Calculated properties

## CaPtGe (Pnma)
r2SCAN results
integrated solar absorptance A_sol of an optically flat surface: 43 %
quasi-static Q_LSPR (−ε_1/ε_2) at 633 nm: 0.38
reflectance at 633 nm: 55 %
daylight transmittance at a film thickness of 10 nm: 47 %
reflectivity difference ΔR between polarisations at λ = 633 nm: 31 points

## trigonal ScZn2Ga3 (P-3m1)
r2SCAN results
integrated solar absorptance A_sol of an optically flat surface: 25 %
quasi-static Q_LSPR (−ε_1/ε_2) at 633 nm: 0.61
reflectance at 633 nm: 74 %
daylight transmittance at a film thickness of 10 nm: 12 %
reflectivity difference ΔR between polarisations at λ = 633 nm: 1 points
E_p,mid/E_p,max of the three principal plasma energies: 1

## cubic niobium monoxide (NbO) (Pm-3m)
r2SCAN results
integrated solar absorptance A_sol of an optically flat surface: 42 %
daylight transmittance at a film thickness of 200 nm: 0.0 %

## monoclinic BaCu2Sn2 (C2/m)
r2SCAN results
integrated solar absorptance A_sol of an optically flat surface: 50 %
quasi-static Q_LSPR (−ε_1/ε_2) at 555 nm: 0.00
reflectance at 555 nm: 46 %
daylight transmittance at a film thickness of 10 nm: 26 %
reflectivity difference ΔR between polarisations at λ = 555 nm: 10 points

## B2 NiZn
r2SCAN results
integrated solar absorptance A_sol of an optically flat surface: 37 %
quasi-static Q_LSPR (−ε_1/ε_2) at 633 nm: 0.49
reflectance at 633 nm: 61 %
daylight transmittance at a film thickness of 10 nm: 35 %
reflectivity difference ΔR between polarisations at λ = 633 nm: 0 points
mean interband contribution to Im ε between 800 and 2500 nm: 19.3

## C40 NbSi2 (P6222)
r2SCAN+rVV10 results
integrated solar absorptance A_sol of an optically flat surface: 50 %
quasi-static Q_LSPR (−ε_1/ε_2) at 1550 nm: 0.00
reflectance at 1550 nm: 43 %
reflectivity difference ΔR between polarisations at λ = 1550 nm: 8 points

## YCu2Sn2 (P4/nmm)
r2SCAN results
integrated solar absorptance A_sol of an optically flat surface: 41 %
quasi-static Q_LSPR (−ε_1/ε_2) at 300 nm: 0.36
reflectance at 300 nm: 52 %
daylight transmittance at a film thickness of 10 nm: 19 %

## tetragonal BaMgIn3 (I-4m2)
r2SCAN results
integrated solar absorptance A_sol of an optically flat surface: 43 %
quasi-static Q_LSPR (−ε_1/ε_2) at 633 nm: 0.01
reflectance at 633 nm: 57 %
daylight transmittance at a film thickness of 10 nm: 20 %
reflectivity difference ΔR between polarisations at λ = 633 nm: 6 points
mean interband contribution to Im ε between 800 and 2500 nm: 25.7

## orthorhombic NaPdGa (Pnma)
r2SCAN results
integrated solar absorptance A_sol of an optically flat surface: 31 %
quasi-static Q_LSPR (−ε_1/ε_2) at 633 nm: 1.00
reflectance at 633 nm: 71 %
daylight transmittance at a film thickness of 10 nm: 35 %

## tetragonal Li2SnBi (P4/mmm)
r2SCAN+rVV10 results
integrated solar absorptance A_sol of an optically flat surface: 16 %
quasi-static Q_LSPR (−ε_1/ε_2) at 633 nm: 5.61
reflectance at 633 nm: 89 %
reflectivity difference ΔR between polarisations at λ = 633 nm: 16 points
E_p,mid/E_p,max of the three principal plasma energies: 1

## monoclinic Au5Cd (C2/m)
r2SCAN results
integrated solar absorptance A_sol of an optically flat surface: 18 %
quasi-static Q_LSPR (−ε_1/ε_2) at 633 nm: 5.29
reflectance at 633 nm: 91 %
daylight transmittance at a film thickness of 10 nm: 60 %
reflectivity difference ΔR between polarisations at λ = 633 nm: 2 points
E_p,mid/E_p,max of the three principal plasma energies: 0.98

## orthorhombic CaMg2Pd (Cmcm)
r2SCAN results
integrated solar absorptance A_sol of an optically flat surface: 24 %
quasi-static Q_LSPR (−ε_1/ε_2) at 350 nm: 0.92
reflectance at 350 nm: 55 %
daylight transmittance at a film thickness of 10 nm: 46 %
reflectivity difference ΔR between polarisations at λ = 350 nm: 15 points
E_p,mid/E_p,max of the three principal plasma energies: 0.81

## TiGa2 (I41/amd)
r2SCAN+rVV10 results
integrated solar absorptance A_sol of an optically flat surface: 44 %
quasi-static Q_LSPR (−ε_1/ε_2) at 555 nm: 0.00
reflectance at 555 nm: 52 %
daylight transmittance at a film thickness of 10 nm: 22 %
reflectivity difference ΔR between polarisations at λ = 555 nm: 1 points
E_p,mid/E_p,max of the three principal plasma energies: 1

## Ca3In10Sb2Te (P4/mmm)
r2SCAN results
integrated solar absorptance A_sol of an optically flat surface: 23 %
quasi-static Q_LSPR (−ε_1/ε_2) at 532 nm: 1.26
reflectance at 532 nm: 77 %
daylight transmittance at a film thickness of 10 nm: 17 %
reflectivity difference ΔR between polarisations at λ = 532 nm: 7 points
E_p,mid/E_p,max of the three principal plasma energies: 1

## Pt3Ge (I4/mcm)
r2SCAN results
integrated solar absorptance A_sol of an optically flat surface: 42 %
quasi-static Q_LSPR (−ε_1/ε_2) at 633 nm: 0.00
reflectance at 633 nm: 58 %
daylight transmittance at a film thickness of 10 nm: 15 %

## monoclinic TaNbS6 (Pm)
r2SCAN results
integrated solar absorptance A_sol of an optically flat surface: 56 %
quasi-static Q_LSPR (−ε_1/ε_2) at 633 nm: 0.00
reflectance at 633 nm: 44 %
daylight transmittance at a film thickness of 10 nm: 58 %

## hexagonal Zr5ZnSb3 (P63/mcm)
r2SCAN results
integrated solar absorptance A_sol of an optically flat surface: 45 %
quasi-static Q_LSPR (−ε_1/ε_2) at 300 nm: 0.00
reflectance at 300 nm: 42 %
daylight transmittance at a film thickness of 10 nm: 26 %
reflectivity difference ΔR between polarisations at λ = 300 nm: 6 points
E_p,mid/E_p,max of the three principal plasma energies: 0.85

## BaPd2P2 (I4/mmm)
r2SCAN+rVV10 results
integrated solar absorptance A_sol of an optically flat surface: 52 %
quasi-static Q_LSPR (−ε_1/ε_2) at 633 nm: 0.01
reflectance at 633 nm: 43 %
daylight transmittance at a film thickness of 10 nm: 46 %
reflectivity difference ΔR between polarisations at λ = 633 nm: 16 points
E_p,mid/E_p,max of the three principal plasma energies: 0.78

## AuSb6 (R-3)
r2SCAN results
integrated solar absorptance A_sol of an optically flat surface: 10 %
quasi-static Q_LSPR (−ε_1/ε_2) at 633 nm: 2.56
reflectance at 633 nm: 89 %
daylight transmittance at a film thickness of 10 nm: 17 %
reflectivity difference ΔR between polarisations at λ = 633 nm: 0 points
mean interband contribution to Im ε between 800 and 2500 nm: 61.9

## orthorhombic CaAl (Cmcm)
r2SCAN results
integrated solar absorptance A_sol of an optically flat surface: 38 %
quasi-static Q_LSPR (−ε_1/ε_2) at 633 nm: 0.57
reflectance at 633 nm: 63 %
daylight transmittance at a film thickness of 10 nm: 34 %
reflectivity difference ΔR between polarisations at λ = 633 nm: 2 points
E_p,mid/E_p,max of the three principal plasma energies: 0.48

## hexagonal BaPt (P63/mmc)
r2SCAN+rVV10 results
integrated solar absorptance A_sol of an optically flat surface: 59 %
quasi-static Q_LSPR (−ε_1/ε_2) at 1064 nm: 0.37
reflectance at 1064 nm: 47 %
daylight transmittance at a film thickness of 10 nm: 53 %
reflectivity difference ΔR between polarisations at λ = 1064 nm: 53 points
E_p,mid/E_p,max of the three principal plasma energies: 0.83

## orthorhombic SrPtBi (Pnma)
r2SCAN+rVV10 results
integrated solar absorptance A_sol of an optically flat surface: 53 %
volume-normalized absorption cross-section of a small spherical particle in water, averaged over λ = 400–700 nm: 14.7 μm² per μm³

## cubic BaSb3 (Pm-3m)
r2SCAN+rVV10 results
integrated solar absorptance A_sol of an optically flat surface: 22 %
quasi-static Q_LSPR (−ε_1/ε_2) at 633 nm: 1.61
reflectance at 633 nm: 80 %
daylight transmittance at a film thickness of 10 nm: 32 %
reflectivity difference ΔR between polarisations at λ = 633 nm: 0 points
E_p,mid/E_p,max of the three principal plasma energies: 1

## tetragonal SrPt2Al2 (P4/nmm)
r2SCAN results
integrated solar absorptance A_sol of an optically flat surface: 31 %
quasi-static Q_LSPR (−ε_1/ε_2) at 633 nm: 0.84
reflectance at 633 nm: 69 %
daylight transmittance at a film thickness of 10 nm: 34 %
reflectivity difference ΔR between polarisations at λ = 633 nm: 8 points
mean interband contribution to Im ε between 800 and 2500 nm: 42.3